PET-OMat-S (machine-learned potential) run on zirconium chromium nitride Zr₂CrN (space group R3̄m) finished: cell volume (hexagonal axes) = 195.5 Å³, number of atoms in the cell = 12, volume per atom = 16.29 Å³
r²SCAN run on Mg5Ga2Se8 (space group P2) finished: volume of the unit cell = 389.8 Å³, number of atoms in the cell = 15
PET-OMat-S+D3(BJ) (machine-learned potential) run on potassium magnesium arsenide KMgAs (space group P4/nmm) finished: cell volume V (Z = 2) = 155.5 Å³
r2SCAN+rVV10 run on Al₄As₂Se₃ (space group P2₁) finished: volume of the conventional unit cell (Z = 2) = 432.7 Å³
HISS+SOC run on intermetallic TiTa₂Mn (space group P4/mmm) finished: conventional cell volume (4 atoms) = 63.43 Å³
GGA-PBEsol run on tantalum germanide TaGe (space group F4̄3m) finished: conventional cell volume = 194.4 Å³, number of atoms in the cell = 8, volume per atom = 24.30 Å³
PET-OMAD-S (machine-learned potential) run on bismuth sulfide BiS₃ (space group R3m) finished: cell volume (hexagonal axes) = 300.4 Å³, number of atoms in the cell = 12
HSE run on CaCuO2 (space group Cmmm) finished: unit cell volume = 93.78 Å³, number of atoms in the cell = 8
r²SCAN run on η-Zn₂Mg finished: unit cell volume (Z = 4) = 192.0 Å³
r²SCAN run on YNbO4 (space group I41/amd) finished: unit-cell volume = 349.7 Å³, number of formula units Z = 4
AM05 run on TaWNbRu (space group F-43m) finished: volume of the unit cell = 253.2 Å³, number of atoms in the cell = 16
r²SCAN run on Ga3O4 (space group Fd-3m) finished: volume of the unit cell (Z = 8) = 611.3 Å³